Calculated properties

- AlSr₂NbO₆ (space group No. 139), P4/mmm order with 100% unlike pairs: DFT-PBEsol computed bandgap energy 3.03 eV
- Li₃As (space group No. 194), electrons: HSE06 + spin-orbit coupling 600 K Seebeck coefficient when doped to 1e+18 carriers per cubic centimeter -485 uV/K, 600 K Seebeck coefficient when doped to 1e+19 carriers per cubic centimeter -290 uV/K, 600 K Seebeck coefficient when doped to 1e+20 carriers per cubic centimeter -118 uV/K